First-principles data

When NbFe3Ga2 [P-3m1] is calculated with r2SCAN meta-GGA (remark: another spin order may be lower), the total magnetic moment per formula unit is 6.09 μB. We ran r2SCAN meta-GGA on orthorhombic MnVAs2 [Pmc21, #26] and found that its magnetic moment is 0.00 μB per formula unit. We ran r2SCAN+rVV10 on trigonal ArCr2CCl2 [P-3m1, #164] and found that its net moment is 0.00 μB/formula unit. When tetragonal MnLu2O2Se2 [P-4m2, #115] is calculated with r2SCAN meta-GGA, the magnetic moment is 0.00 μB per formula unit. We ran GGA-PBE on orthorhombic Cr3ZrN4 [Cmmm, #65] (remark: another spin order may be lower) and found that its magnetic moment is 8.20 μB/formula unit. When tetragonal GaCd2AgSe4 [I-42m, #121] is calculated with r2SCAN+rVV10, the magnetic moment is 0.00 μB per formula unit. When monoclinic InSb2Se4Br [C2/m, #12] is calculated with r2SCAN+rVV10, the M_tot per f.u. is 0.00 μB. When monoclinic silver zinc phosphate [P21/c, #14] is calculated with r2SCAN meta-GGA, the magnetic moment is 0.00 μB/formula unit. When tetragonal BeCu3Li2 [P4/mmm, #123] is calculated with r2SCAN meta-GGA, the total magnetic moment is 0.00 μB per formula unit. When monoclinic Nb3Sr4O10 [P21/c, #14] is calculated with r2SCAN+rVV10, the magnetic moment is 0.00 μB/formula unit. We ran HSE06 hybrid DFT on rhombohedral NbLi7O6 [R3, #146] and found that its magnetic moment per formula unit is 0.00 μB. When monoclinic OsTl2O5 [P21/c, #14] is calculated with r2SCAN meta-GGA, the net magnetic moment is 0.00 μB/formula unit. When rhombohedral MoRbBr6 [R-3m, #166] is calculated with r2SCAN meta-GGA, the total spin moment per formula unit is 1.00 μB. We ran r2SCAN meta-GGA on hexagonal dimolybdenum phosphide [P63/mmc, #194] and found that its M_tot per f.u. is 0.00 μB. When monoclinic NiCoP4 [P2/m, #10] is calculated with r2SCAN meta-GGA, the total magnetic moment per formula unit is 0.00 μB. When triclinic AuAg3SiO4 [P-1, #2] is calculated with r2SCAN meta-GGA, the magnetic moment is 0.00 μB per formula unit. We ran r2SCAN meta-GGA on triclinic copper selenate [P-1, #2] and found that its magnetic moment is 0.00 μB/formula unit. When triclinic Ir5Se6Br3 [P1, #1] is calculated with r2SCAN+rVV10, the magnetic moment is 0.00 μB/formula unit. We ran r2SCAN+rVV10 on HgZn2SiS5 [P1] and found that its magnetic moment per formula unit is 0.00 μB. When monoclinic Nb2Ti2C3 [C2/m, #12] is calculated with r2SCAN meta-GGA, the magnetic moment is 0.00 μB per formula unit. We ran r2SCAN+rVV10 on CdZrF6 [R-3] and found that its magnetic moment is 0.00 μB per formula unit. We ran GGA-PBEsol on cubic GaZn3 [Pm-3m, #221] and found that its total magnetic moment is 0.00 μB per formula unit. When orthorhombic CrNbWN3 [Imm2, #44] is calculated with optB88-vdW (remark: another spin order may be lower), the total magnetic moment is 2.78 μB per formula unit. We ran r2SCAN meta-GGA on tetragonal ZnScY [P4/nmm, #129] and found that its total magnetic moment is 0.44 μB/formula unit.